CrMgH6 [R-3, #148]; DFT-PBEsol; volume of the conventional unit cell (hexagonal axes): 148.0 Å³; number of atoms in the cell: 24
Al6NiCoTa4 [P2/m, #10]; DFT-r2SCAN; volume of the conventional unit cell: 174.8 Å³; number of atoms in the cell: 12
RuNb2Ta2 [I4/mmm, #139]; DFT-r2SCAN; volume of the conventional unit cell: 169.6 Å³; number of formula units Z: 2
calcium-ferrite-type Ga2CaO4; DFT-r2SCAN; volume of the conventional unit cell (Z = 4): 288.1 Å³
HfZn2Si [P4/mmm]; DFT-PBEsol; volume of the conventional unit cell: 60.63 Å³; number of formula units Z: 1
scheelite NbLuO4; BEEF-vdW; volume of the conventional unit cell (24 atoms): 297.9 Å³; volume per atom: 12.41 Å³
Cu6CdMg3Si2 [P3m1, #156]; MACE-MPA-0 (machine-learned potential); volume of the conventional unit cell: 175.2 Å³; number of formula units Z: 1
C2H2Cl4 [P21/c]; SevenNet-0+D3(BJ) (machine-learned potential); volume of the conventional unit cell (Z = 2): 279.5 Å³; volume per atom: 17.47 Å³
Sn2Cu3Sb2 [Cm, #8]; DFT-PBEsol; volume of the conventional unit cell (Z = 2): 276.0 Å³
monoclinic TiBa2O4; r²SCAN+rVV10; volume of the conventional unit cell: 489.2 Å³; number of atoms in the cell: 28
Sb2SSeTe [R3m]; DFT (LDA); volume of the conventional unit cell (hexagonal axes): 393.1 Å³; number of atoms in the cell: 15
Hg4SSeTe2 [Pm, #6]; SevenNet-0 (machine-learned potential); volume of the conventional unit cell: 263.7 Å³; number of formula units Z: 1
CrFeI2F2 [I4122, #98]; r²SCAN+U; volume of the conventional unit cell (Z = 4): 534.7 Å³
MgCa3S2O2 [Cmmm, #65]; MACE-MPA-0 (machine-learned potential); volume of the conventional unit cell (Z = 2): 291.9 Å³; volume per atom: 18.24 Å³
Zr3MnIr2 [Cmmm]; DFT-r2SCAN; volume of the conventional unit cell (24 atoms): 431.3 Å³
TaZr5Ge4 [P4/m, #83]; DFT-r2SCAN; volume of the conventional unit cell: 189.3 Å³; number of atoms in the cell: 10